DFT results

TcOsLaO6 (P312) by r2SCAN meta-GGA → theoretical min. direct gap 1.37 eV
B6As2PSb3 (P31m) by DFT (PBE) → effective mass of electrons 0.33 m0
Si2SbH7 (Pmn2_1) by r2SCAN+D4 → theoretical band gap E_g 4.14 eV
Ba2Cl4O4 (Pmn2_1) by HSE06 hybrid DFT → theoretical min. direct gap 6.95 eV
Ca5AsCl7 (R-3m) by r2SCAN with independent particles and HSE06's gap → absorption coefficient at 589 nm 0.00 per μm
Sc3HfB8 (P6/mmm) by DFT (PBEsol) → E_f -0.95 eV per atom
Ti2O7S (Fdd2) by r2SCAN meta-GGA → theoretical band gap E_g 3.68 eV
KCu3O4 (P4/mmm) by r2SCAN meta-GGA → ρ 4.23 g/cc, decomposition energy ΔE_d (compound minus competing phases) 41 meV per atom, crystal binding energy relative to isolated atoms 3.91 eV per atom
BiPb2F7 (I4), element: F, temperature: 800, vacancies: 0 by PET-MAD corrected by r2SCAN, by classical dynamics (remark: the mean slope of a curved Arrhenius plot, from simulated cells that differ widely) → Arrhenius barrier E_act for F diffusion in the ideal crystal, by MD with a DFT-corrected force field 0.58 eV
CoSr2SeO6 (Fm-3m) by r2SCAN meta-GGA → ρ 5.87 g/cc, decomposition energy ΔE_d (compound minus competing phases) 146 meV per atom, crystal binding energy relative to isolated atoms 4.69 eV per atom
Ti2CH2 (P-3m1) by r2SCAN+rVV10, from the optical spectrum → free-carrier plasma frequency ω_p 3.85 eV
LiSnIO6 (P312) by r2SCAN+rVV10 → ρ 6.16 g/cc, decomposition energy ΔE_d (compound minus competing phases) 52 meV per atom, crystal binding energy relative to isolated atoms 3.82 eV per atom